Computed values

1. trigonal Ni2CaAs2 (space group No. 164): DFT-r2SCAN minimum nickel–arsenic bond distance d_min 2.28 angstrom, minimum calcium–arsenic bond distance d_min 2.97 angstrom
2. monoclinic ScYLa2S4 (space group No. 10): DFT-r2SCAN minimum scandium–sulfur bond distance d_min 2.66 angstrom, minimum yttrium–sulfur bond distance d_min 2.74 angstrom, minimum lanthanum–sulfur bond distance d_min 2.90 angstrom
3. orthorhombic AuCsSe4 (space group No. 63): r2SCAN+rVV10 shortest Se–Se bond length 2.32 angstrom, minimum gold–selenium bond distance d_min 2.53 angstrom, minimum cesium–selenium bond distance d_min 3.67 angstrom
4. Mg4Ni (space group Ibam): DFT-r2SCAN minimum magnesium–nickel bond distance d_min 2.57 angstrom
5. monoclinic MgAl2P3O12 (space group No. 9): DFT-r2SCAN minimum phosphorus–oxygen bond distance d_min 1.51 angstrom, minimum aluminum–oxygen bond distance d_min 1.73 angstrom, minimum magnesium–oxygen bond distance d_min 1.90 angstrom
6. tetragonal Zn4Pd5Nb (space group No. 123): DFT-r2SCAN minimum palladium–zinc bond distance d_min 2.64 angstrom, minimum niobium–palladium bond distance d_min 2.84 angstrom
7. trigonal Ca2BaO3 (space group No. 164): DFT-r2SCAN minimum calcium–oxygen bond distance d_min 2.45 angstrom, minimum barium–oxygen bond distance d_min 2.68 angstrom
8. phenakite-type ZnLiPO4: DFT-r2SCAN minimum phosphorus–oxygen bond distance d_min 1.54 angstrom, minimum lithium–oxygen bond distance d_min 1.91 angstrom, minimum zinc–oxygen bond distance d_min 1.93 angstrom